CeCm$_{3}$(PO$_{4}$)$_{4}$ (space group Cm) | r2SCAN+U | energy separation to the next valence band of the same spin 2.33 eV | absolute energy difference between the majority- and minority-spin VBMs 2.32 eV
CsBaAsSe$_{4}$ (space group P2$_{1}$/m) | r2SCAN+rVV10 | formation energy per atom -1.17 eV/atom
Ni$_{2}$B (space group I4/mcm), pressurized to 4.5 GPa | HSE06 | min. optical phonon freq. at Γ (imag. as negative) 146.7 1/cm
LaPt$_{2}$Cu$_{3}$ (space group Cmmm) | r2SCAN | nearest-neighbour spacing d(Cu–Cu) 2.45 Å | first-neighbor distance r(Pt–Cu) 2.59 Å | first-neighbor distance r(La–Cu) 3.01 Å
Na6FeS4 (space group P63mc), Cu substituting for Fe, 1 in 4 | r2SCAN (remark: doubtful: the run may have ended in a false, metastable or unconverged electronic or spin state) | electronic density of states near the Fermi level (within about 0.4 eV) 0.216 states/eV per atom | spin polarisation near the Fermi level -89.15 %
Mg$_{30}$ZnNiO$_{32}$ (space group P4/mmm) | r2SCAN+U | Bader volume averaged over Mg sites 4.4 Å³ | Bader volume averaged over Zn sites 8.4 Å³ | Bader volume averaged over Ni sites 8.7 Å³ | Bader volume averaged over O sites 13.9 Å³
Nb$_{6}$RhGa (space group Pm$\bar{3}$) | r2SCAN | shear modulus μ 83.4 GPa | modulus of elasticity in tension 219 GPa | transverse contraction ratio 0.31 | theoretical density 8.86 g/cm3 | bulk modulus 192 GPa | universal anisotropy index A^U 0.28
NaLiGaBr$_{3}$ (space group P2$_{1}$/m) | r2SCAN+rVV10 | energy above the convex hull 107 meV/atom | atomisation energy per atom 3.00 eV/atom | theoretical density 3.41 g/cm3